Calculated properties

Formula & Space group & Method & Bulk modulus [GPa] \\
\hline
Ca$_{2}$Ni$_{4}$GaP$_{3}$ & #115 & DFT-r2SCAN & 125 \\